We ran r²SCAN on Y2ScPd2 in P4/mbm and found that its colour CIELAB (L*) is 79, its colour CIELAB (a*) is -3, its colour CIELAB (b*) is 13 and its colour CIELAB (C*) is 14.

When Mg2Rh5AlB2 in P4/mbm is calculated with r²SCAN, the colour CIELAB (L*) is 74, the colour CIELAB (a*) is 2, the colour CIELAB (b*) is 1 and the colour CIELAB (C*) is 2.

We ran r²SCAN on CaZrIr2Al in I-4m2 and found that its colour CIELAB (L*) is 73, its colour CIELAB (a*) is 4, its colour CIELAB (b*) is -3 and its colour CIELAB (C*) is 5.

We ran r²SCAN on Ta2Zn3Al3 in Pmmm and found that its colour CIELAB (L*) is 74, its colour CIELAB (a*) is -1, its colour CIELAB (b*) is -1 and its colour CIELAB (C*) is 1.

When NiRh4Pt3 in I4/mmm is calculated with r²SCAN, the colour CIELAB (L*) is 90, the colour CIELAB (a*) is 0.00, the colour CIELAB (b*) is 3 and the colour CIELAB (C*) is 3.

When Y6AuTe3Se2 in C2/m is calculated with r2SCAN+rVV10, the colour CIELAB (L*) is 62, the colour CIELAB (a*) is 4, the colour CIELAB (b*) is 11 and the colour CIELAB (C*) is 12.

When La2Pd4Sn3Bi in P-4m2 is calculated with r²SCAN, the colour CIELAB (L*) is 76, the colour CIELAB (a*) is 1, the colour CIELAB (b*) is 15 and the colour CIELAB (C*) is 15.

We ran r²SCAN on Ti4ZnAlC2 in P-6m2 and found that its colour CIELAB (L*) is 71, its colour CIELAB (a*) is 2, its colour CIELAB (b*) is -4 and its colour CIELAB (C*) is 5.

We ran r²SCAN on Ti5TaRu6 in Immm and found that its colour CIELAB (L*) is 81, its colour CIELAB (a*) is 1, its colour CIELAB (b*) is -4 and its colour CIELAB (C*) is 4.

We ran r2SCAN+rVV10 on Y5IrTe4 in I4/mmm and found that its colour CIELAB (L*) is 59, its colour CIELAB (a*) is -4, its colour CIELAB (b*) is -8 and its colour CIELAB (C*) is 9.

When MgFeAs in P4/nmm is calculated with r²SCAN, the colour CIELAB (L*) is 72, the colour CIELAB (a*) is -1, the colour CIELAB (b*) is 5 and the colour CIELAB (C*) is 5.

We ran r²SCAN on half-Heusler LiInGe in F-43m and found that its colour CIELAB (L*) is 74, its colour CIELAB (a*) is 1, its colour CIELAB (b*) is 0.00 and its colour CIELAB (C*) is 1.

When CuAuAl in I4mm is calculated with r²SCAN, the colour CIELAB (L*) is 82, the colour CIELAB (a*) is 7, the colour CIELAB (b*) is 6 and the colour CIELAB (C*) is 10.

We ran r²SCAN on PtTl2 in I4/mcm and found that its colour CIELAB (L*) is 84, its colour CIELAB (a*) is 3, its colour CIELAB (b*) is 4 and its colour CIELAB (C*) is 4.

We ran r²SCAN on Sc3MgAg4 in P4/mmm and found that its colour CIELAB (L*) is 74, its colour CIELAB (a*) is 5, its colour CIELAB (b*) is 2 and its colour CIELAB (C*) is 5.

When Pd4SnSi3 in Pm is calculated with r²SCAN, the colour CIELAB (L*) is 78, the colour CIELAB (a*) is -1, the colour CIELAB (b*) is 0.00 and the colour CIELAB (C*) is 1.